Calculated properties

[SevenNet-0 (machine-learned potential)] gold silicide AuSi [Pnma], on the lattice of AuAl (remark: doubtful: it relaxed to a cell whose proportions differ from the given one's by over 8%; without LO-TO splitting): highest zone-center phonon = 308 cm⁻¹
[HSE06] BiCoSnO5 [C2/c]: calculated band gap = 2.72 eV
[r²SCAN] intermetallic Ba2RhZn [P21/m]: formation energy = -0.30 eV per atom
[r2SCAN+rVV10] ZnAl2Te2Se2 [P1]: bulk modulus = 42 GPa
[vdW-DF-C09] intermetallic Ru3Ni2Cu [P4mm]: calculated band gap = 0.00 eV
[r2SCAN with HSE06 band edges] ilmenite-type magnesium metasilicate, antisite silicon on the magnesium sublattice (SiMg): zero phonon line (hole capture at charge +1) = 5.56 eV, relaxation energy (hole capture at charge +1) = 2.45 eV, mean phonon energy (hole capture at charge +1) = 65 meV, lower bound on the Huang Rhys factor (hole capture at charge +1) = 37.7, classical barrier to nonradiative capture (hole capture at charge +1) = 0.99 eV, emission peak if radiative (hole capture at charge +1) = 3.11 eV
[r²SCAN] In2GaNAs2 [Imm2]: density of states within about 0.2 eV of the Fermi level = 0.066 states/eV per atom
[r2SCAN+rVV10] digallium selenide [P-3m1]: volume = 20.4 Å³ per atom
[r²SCAN] amorphous N-Si (42.9 at.% Si, balance N), silicon-site arsenic (AsSi), mean over sites, Fermi level at the valence band's top, against black As and Si (remark: the same calculation in HSE06 failed its lab check in oxides; a learned potential made the glass): formation energy (charge +1) = 3.50 eV, formation energy (charge 0) = 5.11 eV, formation energy (charge -1) = 6.34 eV
[r2SCAN+U on a learned potential's paths] rubidium hexafluoronickelate(IV) [Fm-3m], fluorine vacancy diffusion, ion charge: -1, path: the easiest that leads in all three directions: migration barrier in all three directions = 1.60 eV
[r²SCAN] CaPd3Bi2 [C2/m]: interband ε2 (0.5 eV) = 70, interband ε2 (0.75 eV) = 39, interband ε2 (1 eV) = 26, interband ε2 (1.25 eV) = 25, interband ε2 (1.5 eV) = 19, interband ε2 (2 eV) = 13
[r2SCAN+rVV10] lead bismuth telluride PbBi4Te7 [P-3m1], at 300 K: frequency below which heat is carried (50%) = 26 cm-1, frequency below which heat is carried (90%) = 83 cm-1
[r2SCAN shifted to the HSE06 gap] beta-ytterbium pyrosilicate: refractive index at 589 nm (at 12° from c) = 1.65, refractive index at 589 nm (along b) = 1.69, refractive index at 589 nm (at 25° from a) = 1.70; vs experiment: refractive index 1.74 (at 589 nm, least principal value)
[r²SCAN] YMgRhPd [F-43m]: mean Bader charge (Y) = 1.65 e, mean Bader charge (Mg) = 1.55 e, mean Bader charge (Rh) = -1.73 e, mean Bader charge (Pd) = -1.47 e
[r²SCAN] intermetallic SrAu4 [C2/m]: states at the Fermi level per eV per atom of its element (Sr 4d) = 0.38, states at the Fermi level per eV per atom of its element (Au 5d) = 0.072
[r²SCAN] iron iridium zinc germanide FeIr4Zn2Ge [P4/mmm]: site moments (Fe) = 3.46 μB, site moments (Ir) = 0.28 μB
[r2SCAN + spin-orbit coupling] Ca2ZnSb2 [Cmc21] (remark: The undoped crystal's own electrons and holes change the coefficient by 10 μV/K or more up to 10¹⁸ per cm³ at 600 K and up to 10¹⁹ at 900 K, and the second set's often at heavier doping and lower temperature too. Those values, of which some even have their sign reversed, hang on the gap, and on giving electrons and holes the same relaxation time. r2SCAN usually makes a gap too narrow. HSE06 gives these bands a gap of 0.49 eV): undoped conductivity over relaxation time (c, 300 K) = 0.0022 ×10¹⁸ per Ω m s, undoped conductivity over relaxation time (c, 600 K) = 0.12 ×10¹⁸ per Ω m s, undoped conductivity over relaxation time (c, 900 K) = 0.56 ×10¹⁸ per Ω m s
[r2SCAN+U] cesium vanadium molybdenum oxide CsVMo2O8 [P-3m1]: formation energy = -2.18 eV per atom
[GGA-PBEsol] LiYPo2 [R-3m]: hole mass (harmonic mean over directions) = 0.238 m_e, shear modulus (Hill average) = 19.78 GPa, Young's modulus (Hill average) = 49.57 GPa, elastic constant C11 = 66.11 GPa, elastic constant C12 = 19.26 GPa
[r²SCAN] lithium copper plutonium selenide Li4CuPu3Se8 [C2/m]: mean Bader charge (Li) = 0.91 e, mean Bader charge (Cu) = 0.63 e, mean Bader charge (Pu) = 1.76 e, mean Bader charge (Se) = -1.19 e
[r²SCAN] LiAc2TcO6 [P21/c]: volume = 12.8 Å³ per atom
[r2SCAN+rVV10] TlPbSbCl6 [P-31c]: energy above hull = 76 meV/atom, cohesive energy = 2.97 eV/atom, density = 4.21 g/cm³, formation energy with spin-orbit coupling = -1.122 eV/atom
[r²SCAN] Fr4RhO5 [I4]: sizes of spin moments (with spin-orbit coupling, Rh) = 1.10 μB, sizes of spin moments (with spin-orbit coupling, O) = 0.26 μB
[r²SCAN] HfTa2 [P63/mmc]: mean Bader basin volume (Hf) = 16.4 Å³, mean Bader basin volume (Ta) = 21.3 Å³